Q: What does PBEsol give for Ge3Si (Cm, #8)?
A: The unit-cell volume is 532.5 Å³, the number of formula units Z is 6 and the volume per atom is 22.19 Å³.

Task: estimate the LDA result for Ca3Cu7MgZn (R3m, #160).
Answer: unit-cell volume (hexagonal axes, 36 atoms) 560.9 Å³

Task: estimate the r²SCAN result for AgZn6Ga5 (Pmmm, #47).
Answer: unit-cell volume 199.9 Å³ and number of atoms in the cell 12

Q: What does PBEsol give for B2 CoFe (Pm-3m, #221)?
A: The unit-cell volume is 21.95 Å³, the number of atoms in the cell is 2 and the volume per atom is 10.97 Å³.

Task: estimate the r²SCAN result for Cd5OSe4 (I-4m2, #119).
Answer: unit-cell volume (Z = 2) 511.5 Å³ and volume per atom 25.57 Å³

Task: estimate the PBE result for Sn (Imma, #74).
Answer: unit-cell volume (4 atoms) 113.5 Å³

Task: estimate the r2SCAN+D4 result for Sc6TaTe7I7 (R32, #155).
Answer: unit-cell volume (hexagonal axes, Z = 6) 4413 Å³

Task: estimate the MACE-MPA-0 (machine-learned potential) result for Mg4LaZn (P4/mmm).
Answer: unit-cell volume (6 atoms) 144.9 Å³ and volume per atom 24.16 Å³

Q: What does Stillinger-Weber (force field) give for CdHg2Zn2Se5 (Imm2, #44)?
A: The unit-cell volume is 515.6 Å³ and the number of formula units Z is 2.

Task: estimate the mBEEF result for CsTlSnCl5Br (Imm2, #44).
Answer: unit-cell volume 587.9 Å³, number of atoms in the cell 18 and volume per atom 32.66 Å³

Task: estimate the PBEsol result for Cs2PbSeSO8 (R3m, #160).
Answer: unit-cell volume (hexagonal axes) 667.6 Å³ and number of atoms in the cell 39

Task: estimate the r²SCAN result for Ba2PtSi (Amm2).
Answer: unit-cell volume (Z = 2) 251.1 Å³

Q: What does MACE-MPA-0+D3(BJ) (machine-learned potential) give for SeO3 (P-421c, #114) (remark: doubtful: it relaxed to a cell whose proportions differ from the given one's by over 8%)?
A: The unit-cell volume (Z = 8) is 543.5 Å³.

Task: estimate the PET-OMat-S+D3(BJ) (machine-learned potential) result for AgGaSeTe (C2, #5).
Answer: unit-cell volume 438.1 Å³, number of formula units Z 4 and volume per atom 27.38 Å³

Task: estimate the r²SCAN result for Y4CoGa (C2/c).
Answer: unit-cell volume 626.6 Å³, number of atoms in the cell 24 and volume per atom 26.11 Å³

Task: estimate the LDA result for shandite-type Ni3In2Se2.
Answer: unit-cell volume (hexagonal axes) 337.9 Å³ and number of atoms in the cell 21

Q: What does PET-OMAD-S (machine-learned potential) give for HgInGa4Se8 (P-42m, #111)?
A: The unit-cell volume (Z = 1) is 355.4 Å³.

Task: estimate the r²SCAN result for ZrTiN2 (C2/m, #12).
Answer: unit-cell volume 260.4 Å³ and number of formula units Z 6

Task: estimate the PBEsol result for SrZn2Al2 (Fmmm, #69).
Answer: unit-cell volume (20 atoms) 398.4 Å³ and volume per atom 19.92 Å³

Task: estimate the LDA result for ordered Hf1.5Zr0.5Al (P-3m1, #164).
Answer: unit-cell volume 113.6 Å³, number of atoms in the cell 6 and volume per atom 18.93 Å³

Q: What does r²SCAN give for Li2AuZn (F-43m)?
A: The unit-cell volume (16 atoms) is 233.8 Å³.

Task: estimate the SevenNet-0 (machine-learned potential) result for TiGe2O6 (C222, #21).
Answer: unit-cell volume 325.5 Å³, number of atoms in the cell 18 and volume per atom 18.09 Å³

Task: estimate the PBEsol result for wurtzite GaAs (P63mc).
Answer: unit-cell volume 92.05 Å³, number of formula units Z 2 and volume per atom 23.01 Å³

Task: estimate the r²SCAN result for InAlP2 (P-4m2, #115).
Answer: unit-cell volume 91.64 Å³, number of formula units Z 1 and volume per atom 22.91 Å³